First-principles data

DFT-PBEsol run on CsCuSe (cesium copper selenide) (space group Cmcm, #63) finished: average electron effective mass = 0.35 m₀